First-principles data

10H-zinc monosulfide (ZnS)
functional: DFT (r2SCAN)
B(300 K): 76 GPa
heat capacity Cp at room temperature: 45.2 J/(mol K)
specific heat capacity at room temperature: 0.465 J g⁻¹ K⁻¹
measured: ZnS (sphalerite, F-43m): bulk modulus = 77.1 GPa (298 K, adiabatic), heat capacity = 46.02 J/(mol K) (298 K)

La4Ti3O12 (R-3)
functional: DFT (r2SCAN)
B(300 K): 154 GPa
heat capacity Cp at room temperature: 386 J/(mol K)
specific heat capacity at room temperature: 0.432 J g⁻¹ K⁻¹